Simulation summary

| compound | space group | system | method | F_vib(1200 K) from SCPH with a PBEsol-corrected MLIP [meV per atom] | vibrational entropy at 1200 K (SCPH, PBEsol-corrected ML potential) [J/(mol K)] | temperature from which it is stable by SCPH as relaxed by a learned potential corrected to PBEsol [K] |
|---|---|---|---|---|---|---|
| Ba3O2Te | Immm, orthorhombic | temperature: 1200 | self-consistent phonons (a learned potential corrected by PBEsol, on DFT's structure as the potential relaxed it when warm) | -611.3 | 443.4 | 0.0 |